First-principles data

α-Mg2V2O7, point defect Al_{Mg}, Wyck. 4e, frac. coords 0.15 0.12 0.46, defect's lowest-energy growth limit
functional: r²SCAN with HSE06 band edges
remark: further charges may be stable
formation energy for E_F in the middle of the band gap: -0.41 eV

AgCd2AlS4 in I-42m, #121, point defect Mg_{Al}, growth conditions most conducive to defect formation
functional: r²SCAN with HSE06 band edges
remark: further charges may be stable
formation energy for E_F in the middle of the band gap: 0.58 eV

Rb2AgNbS4 in Fddd, Ba on Rb's site, in the growth that favours it most
functional: r²SCAN+rVV10 with HSE06 band edges
remark: further charges may be stable
formation energy for E_F in the middle of the band gap: 0.87 eV

Al2S3 in I41/amd, Cl on S's site, site 16h at 0 0.01 0.08, in the growth that favours it most
functional: r²SCAN with HSE06 band edges
formation energy for E_F in the middle of the band gap: -0.36 eV

La2SiO5 in C2/c, #15, point defect Cl_{O}, 8f position, fractional coordinates 0.02, 0.09, 0.89, synthesis conditions most favouring the defect
functional: r²SCAN with HSE06 band edges
remark: further charges may be stable
formation energy for E_F in the middle of the band gap: 0.06 eV

Cu2CdSiTeSe3 in Cm, #8, point defect Li_{Cd}, growth conditions most conducive to defect formation
functional: r²SCAN with HSE06 band edges
formation energy for E_F in the middle of the band gap: 0.04 eV

zinc-blende BeSe, point defect Ga_{Be}, growth conditions most conducive to defect formation
functional: r²SCAN with HSE06 band edges
remark: further charges may be stable
formation energy for E_F in the middle of the band gap: 0.74 eV

Sr2TeF2 in I4/mmm, #139, point defect V_{F}, growth conditions most conducive to defect formation
functional: r²SCAN with HSE06 band edges
formation energy for E_F in the middle of the band gap: 0.46 eV

InAsS4 in I-4, #82, point defect V_{S}, growth conditions most conducive to defect formation
functional: r²SCAN+rVV10 with HSE06 band edges
formation energy for E_F in the middle of the band gap: 1.03 eV

Y2Mo3O12 in P-42_1m, #113, point defect Mo_{Y}, growth conditions most conducive to defect formation
functional: r²SCAN with HSE06 band edges
formation energy for E_F in the middle of the band gap: 1.12 eV

AgIn(SO4)2 in C2/m, #12, point defect In_{Ag}, growth conditions most conducive to defect formation
functional: r²SCAN with HSE06 band edges
remark: further charges may be stable
formation energy for E_F in the middle of the band gap: 3.20 eV

SbSe2 in C2/m, #12, point defect Cl_{Se}, most favourable growth environment for this defect, position 4i, (x, y, z) = (0.35, 0, 0.4)
functional: r²SCAN+rVV10 with HSE06 band edges
remark: further charges may be stable
formation energy for E_F in the middle of the band gap: 0.47 eV

Y2(CO3)3 in I2_13, #199, point defect O_{i}, growth conditions most conducive to defect formation
functional: r²SCAN with HSE06 band edges
formation energy for E_F in the middle of the band gap: 2.78 eV

Te2SO7 in Pmn2_1, #31, point defect C_{O}, Wyckoff position 4b at (0.24, 0.91, 0.87), most favourable chemical potential limit for the defect
functional: r²SCAN+rVV10 with HSE06 band edges
remark: further charges may be stable
formation energy for E_F in the middle of the band gap: 4.12 eV

Ba2B4Se13 in P2_1/c, #14, point defect N_{Se}, Wyck. 4e, frac. coords 0.09 0.12 0.49, defect's lowest-energy growth limit
functional: r²SCAN with HSE06 band edges
formation energy for E_F in the middle of the band gap: 2.83 eV

YPtSb in F-43m, Se on Sb's site, in the growth that favours it most
functional: r²SCAN with HSE06 band edges
remark: further charges may be stable
formation energy for E_F in the middle of the band gap: 1.65 eV

Sr2YAlTe5 in Cmc21, Y vacancy, in the growth that favours it most
functional: r²SCAN+rVV10 with HSE06 band edges
remark: further charges may be stable
formation energy for E_F in the middle of the band gap: 1.70 eV

InGa2As3 in Cc, #9, point defect Co_{Ga}, 4a position (0.5, 0.25, -0.0), optimal growth conditions for forming this defect
functional: r²SCAN+rVV10 with HSE06 band edges
formation energy for E_F in the middle of the band gap: 1.05 eV

Dy2OS2 in P2_1/c, #14, point defect Tm_{Dy}, Wyck. 4e, frac. coords 0.08 0.14 0.32, defect's lowest-energy growth limit
functional: r²SCAN with HSE06 band edges
formation energy for E_F in the middle of the band gap: 0.09 eV

K4Ru2OCl10 in I4/mmm, #139, point defect H_{i}, growth conditions most conducive to defect formation
functional: r²SCAN+rVV10 with HSE06 band edges
remark: further charges may be stable
formation energy for E_F in the middle of the band gap: 0.11 eV

CuMgInTe3 in Cm, Sn on In's site, in the growth that favours it most
functional: r²SCAN+rVV10 with HSE06 band edges
formation energy for E_F in the middle of the band gap: 0.67 eV

α-Si3N4 in P31c, #159, point defect Sn_{Si}, 6c site (0.08, 0.51, 0), most favorable growth conditions for this defect
functional: r²SCAN with HSE06 band edges
formation energy for E_F in the middle of the band gap: 2.81 eV

Bi4In2S9 in P-3c1, #165, point defect Pb_{Bi}, Wyckoff position 4d (1/3, 2/3, 0.02), most favorable growth conditions for the defect
functional: r²SCAN+rVV10 with HSE06 band edges
formation energy for E_F in the middle of the band gap: 0.10 eV

Ra2B5O9I in Pnn2, interstitial O, in the growth that favours it most
functional: r²SCAN with HSE06 band edges
remark: further charges may be stable
formation energy for E_F in the middle of the band gap: 2.10 eV